DFT results

| compound | symmetry | theory | remark | result |
|---|---|---|---|---|
| Sc2GeO5 | No. 15 | hybrid DFT (HSE06) | - | calculated direct gap E_g^dir 6.18 eV; calculated SOC-corrected band gap 6.18 eV |
| Mg2CdTe3 | No. 9 | hybrid DFT (HSE06) | - | calculated direct gap E_g^dir 2.65 eV |
| ordered HfSe0.5S1.5 | No. 164 | hybrid DFT (HSE06) | - | calculated direct gap E_g^dir 1.67 eV; calculated SOC-corrected band gap 1.44 eV; calculated lowest direct energy gap with spin–orbit effects 1.54 eV |
| Ir2Pt3P10 | No. 7 | hybrid DFT (HSE06) | - | calculated direct gap E_g^dir 1.50 eV; calculated SOC-corrected band gap 1.22 eV |
| SrZnNiO3 | C2/m | r²SCAN+U | - | calculated direct gap E_g^dir 2.26 eV |
| Rb3NpO4(OH)2·3H2O | No. 15 | hybrid DFT (HSE06) | - | calculated direct gap E_g^dir 3.83 eV; calculated SOC-corrected band gap 3.41 eV; calculated lowest direct energy gap with spin–orbit effects 3.41 eV |
| Na4H2O | Pbam | hybrid DFT (HSE06) | - | calculated direct gap E_g^dir 3.67 eV; calculated SOC-corrected band gap 3.51 eV |
| KY2AgO4 | No. 164 | DFT (r2SCAN) | - | calculated direct gap E_g^dir 3.76 eV |
| FrK2Ho(PO4)2 | No. 164 | hybrid DFT (HSE06) | 4f levels left out | calculated direct gap E_g^dir 6.74 eV; calculated SOC-corrected band gap 6.58 eV; calculated lowest direct energy gap with spin–orbit effects 6.70 eV |
| KOH (potassium hydroxide) | No. 14 | r²SCAN0 | - | calculated direct gap E_g^dir 6.80 eV |
| CsCuCrCl6 | No. 5 | hybrid DFT (HSE06) | - | calculated direct gap E_g^dir 2.90 eV |
| ordered ZnSe0.75S0.25 | No. 215 | hybrid DFT (HSE06) | - | calculated direct gap E_g^dir 2.50 eV; density 4.93 g/cm³; formation energy ΔE_cp relative to the most competing phases 8 meV/atom |
| BiCoO(AsO4) | P-1 | r²SCAN+U | - | calculated direct gap E_g^dir 3.40 eV; calculated SOC-corrected band gap 3.09 eV |
| GaOF | Fddd | hybrid DFT (HSE06) | - | calculated direct gap E_g^dir 4.32 eV; calculated SOC-corrected band gap 4.32 eV |
| C18H16N2O4 | No. 2 | hybrid DFT (HSE06) | - | calculated direct gap E_g^dir 3.52 eV; calculated SOC-corrected band gap 3.40 eV |
| C2H8I2N4S2 | No. 15 | hybrid DFT (HSE06) | - | calculated direct gap E_g^dir 3.24 eV; calculated SOC-corrected band gap 3.03 eV; calculated lowest direct energy gap with spin–orbit effects 3.06 eV |